Computed values

HSE06 predicts that B5BiP3Sb in R3m (remark: doubtful: it includes the strain energy of another functional's geometry) has a ΔE_f of 0.1 eV/atom.

PBEsol predicts that Ti3ZnN2 in P63/mmc has a ΔE_f of -1.4 eV/atom.

r2SCAN gives BiGdNi in F-43m a ΔE_f of -0.7 eV/atom.

r2SCAN+D4 predicts that C2LaNi in Amm2 has a ΔE_f of -0.3 eV/atom.

HSE06 predicts that Mo3TaTi2 in P4/mmm has a ΔE_f of 0.0 eV/atom.

PBEsol gives AuRhTa in I4mm a ΔE_f of -0.4 eV/atom.

r2SCAN gives CuNbSc in P4/nmm a ΔE_f of -0.1 eV/atom.

HSE06 gives Y6Pd2LiAg3 in I4mm a ΔE_f of -0.5 eV/atom.